DFT results

formula	space group	theory	result
FeHg2RbF8	P-1, triclinic	r2SCAN+U shifted to the HSE06 gap	refractive index in the long-wavelength limit 1.60; ε_inf 2.56; n(589 nm) 1.62; long-wavelength birefringence 0.096; Δn(589 nm) 0.103; ν_d 38
CuGdS2	P2_1/c, monoclinic	r2SCAN shifted to the HSE06 gap	refractive index in the long-wavelength limit 2.82; ε_inf 7.96; n(589 nm) 3.17; long-wavelength birefringence 0.090; Δn(589 nm) 0.185; direct absorption edge (α = 1 μm⁻¹) 2.25 eV
Ti2LiNa3F12	P-42_1c, tetragonal	r2SCAN shifted to the HSE06 gap	refractive index in the long-wavelength limit 1.47; ε_inf 2.17; n(589 nm) 1.49; long-wavelength birefringence 0.002; Δn(589 nm) 0.002; ν_d 52
Ba3Al2Bi4	C2/c	r2SCAN shifted to the HSE06 gap with spin–orbit coupling	refractive index in the long-wavelength limit 3.77; ε_inf 14.2; n(589 nm) 3.72; long-wavelength birefringence 0.256; Δn(589 nm) 0.366; direct absorption edge (α = 1 μm⁻¹) 0.38 eV
Zn2LaCsCl8	R-3, rhombohedral	r2SCAN+rVV10 shifted to the HSE06 gap	refractive index in the long-wavelength limit 1.73; ε_inf 2.98; n(589 nm) 1.75; long-wavelength birefringence 0.015; Δn(589 nm) 0.016; ν_d 44
Pr(HPO3)(H2PO2)·2H2O	P212121	r2SCAN+rVV10 shifted to the HSE06 gap	refractive index in the long-wavelength limit 1.60; ε_inf 2.55; n(589 nm) 1.61; long-wavelength birefringence 0.024; Δn(589 nm) 0.025; ν_d 63
sodium hexafluoroplumbate (Na2PbF6)	P-31m, trigonal	r2SCAN shifted to the HSE06 gap	refractive index in the long-wavelength limit 1.47; ε_inf 2.16; n(589 nm) 1.48; long-wavelength birefringence 0.008; Δn(589 nm) 0.008; ν_d 48
SrBaSiO4	P2_12_12_1, orthorhombic	r2SCAN shifted to the HSE06 gap	refractive index in the long-wavelength limit 1.77; ε_inf 3.14; n(589 nm) 1.79; long-wavelength birefringence 0.023; Δn(589 nm) 0.024; ν_d 56